Computed values

r2SCAN+SOC gives valence-band holes in ZrInAgS₄ [Imma] (remark: The undoped crystal's own electrons and holes change the coefficient by 10 μV/K or more up to 10¹⁸ per cm³ at 900 K, and the second set's often at heavier doping and lower temperature too. Those values hang on the gap, and on giving electrons and holes the same relaxation time. r2SCAN usually makes a gap too narrow. HSE06 gives these bands a gap of 1.45 eV) a highest power factor over relaxation time (300 K) of 25 ×10¹⁰ W/(m K² s), a highest power factor over relaxation time (600 K) of 46 ×10¹⁰ W/(m K² s) and a highest power factor over relaxation time (900 K) of 58 ×10¹⁰ W/(m K² s).

r2SCAN+SOC predicts that conduction electrons in HfSc₂MgN₄ [P2/m] (remark: The undoped crystal's own electrons and holes change the coefficient by 10 μV/K or more up to 10¹⁸ per cm³ at 300 K, up to 10¹⁹ at 600 K and up to 10²⁰ at 900 K, and the second set's often at heavier doping and lower temperature too. Those values hang on the gap, and on giving electrons and holes the same relaxation time. r2SCAN usually makes a gap too narrow. HSE06 gives these bands a gap of 0.72 eV) has a highest power factor over relaxation time (with a coefficient of at least 100 microvolt per K, 900 K) of 27 ×10¹⁰ W/(m K² s).

r2SCAN+SOC gives holes in BaYS2F [P4/mmm] a highest power factor over relaxation time (with a coefficient of at least 100 microvolt per K, 300 K) of 5.0 ×10¹⁰ W/(m K² s).

r2SCAN+SOC predicts that conduction electrons in C₃H₄AgN₃ [Pna2₁] has a highest power factor over relaxation time (300 K) of 13 ×10¹⁰ W/(m K² s), a highest power factor over relaxation time (600 K) of 27 ×10¹⁰ W/(m K² s) and a highest power factor over relaxation time (900 K) of 34 ×10¹⁰ W/(m K² s).

HSE06+SOC predicts that valence-band holes in CuSrTeF [P4/nmm] has a highest power factor over relaxation time (300 K) of 5.6 ×10¹⁰ W/(m K² s), a highest power factor over relaxation time (600 K) of 18 ×10¹⁰ W/(m K² s) and a highest power factor over relaxation time (900 K) of 33 ×10¹⁰ W/(m K² s).

r2SCAN+SOC gives electrons in monoclinic SiP2O7 [P21/c] a highest power factor over relaxation time (300 K) of 3.0 ×10¹⁰ W/(m K² s), a highest power factor over relaxation time (600 K) of 8.8 ×10¹⁰ W/(m K² s) and a highest power factor over relaxation time (900 K) of 15 ×10¹⁰ W/(m K² s).

HSE06+SOC gives conduction electrons in defect chalcopyrite Al₂ZnTe₄ a highest power factor over relaxation time (with a coefficient of at least 100 microvolt per K, 300 K) of 9.6 ×10¹⁰ W/(m K² s) and a highest power factor over relaxation time (with a coefficient of at least 100 microvolt per K, 600 K) of 40 ×10¹⁰ W/(m K² s).

HSE predicts that holes in LiErO2 [P21/c] has a highest power factor over relaxation time (300 K) of 54 ×10¹⁰ W/(m K² s), a highest power factor over relaxation time (600 K) of 71 ×10¹⁰ W/(m K² s) and a highest power factor over relaxation time (900 K) of 73 ×10¹⁰ W/(m K² s).